Calculated properties

Mn2FeNi in Pmm2, at a pressure of 4 GPa; hybrid DFT (HSE06); DOS near EF (about ±0.2 eV): 0.526 states/eV per atom; mean magnitude of the group velocity on the Fermi surface: 4.054 10⁵ m/s
Nb8Cr in I4/mmm; DFT (PBEsol); DOS near EF (about ±0.2 eV): 1.338 states/eV per atom; Voigt–Reuss–Hill shear modulus: 20.30 GPa; isotropic Young's modulus in the Voigt–Reuss–Hill (VRH) scheme: 58.76 GPa; elastic stiffness constant C11: 264.4 GPa; elastic stiffness constant C12: 147.1 GPa; elastic stiffness constant C13: 147.1 GPa
ScFe2Ga4 in I4/mmm, at 8 GPa; DFT (PBEsol); DOS near EF (about ±0.2 eV): 0.594 states/eV per atom; spin polarization ratio near the Fermi energy: -3.32 %; largest atomic spin magnetic moment: 1.614 Bohr magnetons
LaPt2GeSb in P4/nmm; hybrid DFT (HSE06); DOS near EF (about ±0.2 eV): 0.273 states/eV per atom
HfZrGa2 in I41md, (110) surface, 5.4 Å film; hybrid DFT (HSE06); DOS near EF (about ±0.2 eV): 0.592 states/eV per atom
YIr in P63/mmc; DFT (r2SCAN); DOS near EF (about ±0.2 eV): 0.965 states/eV per atom; mean magnitude of the group velocity on the Fermi surface: 3.508 10⁵ m/s; c-axis Drude plasma frequency: 6.690 eV; product of resistivity and electron mean free path, averaged over directions: 10.78 10⁻¹⁶ Ω m²; in-plane ρλ product: 16.51 10⁻¹⁶ Ω m²; ρλ figure of merit for c-axis transport: 6.362 10⁻¹⁶ Ω m²
TaZr2SiC4 in P3m1, at a pressure of 4.5 GPa; v2-sregTM; DOS near EF (about ±0.2 eV): 0.442 states/eV per atom
V3Cr5 in P4/mmm, (110) surface plane, thickness t = 8.1 Å; DFT (PBEsol); DOS near EF (about ±0.2 eV): 0.935 states/eV per atom
Mo2Al3 in I4/mmm; DFT (PBEsol); DOS near EF (about ±0.2 eV): 0.531 states/eV per atom
LaLu5IrTe2 in Amm2; DFT (r2SCAN); DOS near EF (about ±0.2 eV): 0.733 states/eV per atom
Zr2ZnAl, (010) film, about 8 Å thick (on the ordered crystal's own axes), with Ga for the outermost Al; hybrid DFT (HSE06); DOS near EF (about ±0.2 eV): 0.804 states/eV per atom
Sc5Co4Ge in P4/mmm, at the lattice parameters of Sc5Co4Sn; hybrid DFT (HSE06) (remark: doubtful: it relaxed to a cell whose proportions differ from the given one's by over 8%); DOS near EF (about ±0.2 eV): 0.292 states/eV per atom